Computed values

Cu₂La₂O₂SSe in P4mm | r2SCAN + spin-orbit coupling | a-axis electrical conductivity per relaxation time σ/τ of the undoped material at 900 K: 0.00011 ×10¹⁸ per Ω m s | ratio of c-axis electrical conductivity to relaxation time at 900 K without doping: 8.7e-06 ×10¹⁸ per Ω m s
La2UTc2 in C2/c, (20-1) surface | r2SCAN+rVV10 | work function φ: 3.32 eV
NiAs-type scandium monotelluride | phonons alone in PBEsol, at 300 K | electron λ_mfp(300 K): 4.2 nm
alpha-cobalt(II) orthosilicate | r2SCAN+U | max. atomic moment: 2.62 μ_B | net magnetization: 0.00 T | energy by which FM order is favored over the best competing order: -11 meV per magnetic atom; vs expt.: ordered moment = 3.3 μB (olivine, for Co, neutron diffraction)
O₆Ra₂SnZr in Fm3̄m, (001) plane strained biaxially by +1% | HSE06 | calculated lowest direct bandgap: 5.352 eV
FeLa₂O₆Sn in R3̄ | r2SCAN+U | ⟨V_Bader⟩(La): 18.2 Å3 | ⟨V_Bader⟩(Fe): 9.1 Å3 | ⟨V_Bader⟩(Sn): 9.4 Å3 | ⟨V_Bader⟩(O): 12.8 Å3
BaF₈Sn₂V in P1̄ | r2SCAN + spin-orbit coupling | net spin magnetization: 0.18 T
Al₄Ba₆O₁₅Sc₂ in P2/c, nitrogen-on-oxygen substitution (NO), Wyckoff position 2e at (0, 0.72, 0.25) | HSE06 | (3+/2+) defect level above the top of the valence band: 0.87 eV | (3+/2+) defect level below the bottom of the conduction band: 4.50 eV | (2+/+) defect level above the top of the valence band: 1.96 eV | (2+/+) defect level below the bottom of the conduction band: 3.41 eV | (+/0) defect level above the top of the valence band: 2.01 eV | (+/0) defect level below the bottom of the conduction band: 3.36 eV
Al₄In₃Sr₁₁ in Fm3̄m | r2SCAN | Sr 4d partial density of states at the Fermi level per eV per Sr atom: 0.25 | In 5s partial density of states at the Fermi level per eV per In atom: 0.006 | In 5p partial density of states at the Fermi level per eV per In atom: 0.67 | Al 3p partial density of states at the Fermi level per eV per Al atom: 0.12
Cs3Fe2Cl8 in C2/m | r2SCAN+U+rVV10 | ΔEf: -1.71 eV/atom
TiO(SO₄)·H₂O(101) surface in P2₁2₁2₁, terminated by half a layer of O, with 2 O and O beneath | r2SCAN | surface energy per unit area: 0.45 J/m2
AsCoNi in Pnma | r2SCAN | imaginary dielectric function ε2 (interband only) at 3 eV: 13 | imaginary dielectric function ε2 (interband only) at 5 eV: 8.3
Sr2Ag6InGa in C2/m | r2SCAN | electron occupation of the 4s subshell per gallium atom: 1.5 | barycentre of the filled part of the Ga 4s band referenced to the Fermi energy: -6.52 eV | electron occupation of the 4p subshell per gallium atom: 3.0 | barycentre of the filled part of the Ga 4p band referenced to the Fermi energy: -2.26 eV
P4₂/mnm NiF₂(100) on top of P4₂/mnm TiO₂(100) | r2SCAN+rVV10 | work of separation: 2.26 J/m2 | shortest nearest-neighbor distance across the interface: 1.96 Å | interface dipole: 0.469 eV
Sc2CAs in P63/mmc | r2SCAN | highest-frequency As NQR line: 82.3 MHz
Ag₂CrF₉Rb₃ in P3̄m1 | r2SCAN+U | distance between the nearest chromium and fluorine atoms: 1.92 Å | distance between the nearest silver and fluorine atoms: 2.21 Å | distance between the nearest rubidium and fluorine atoms: 2.96 Å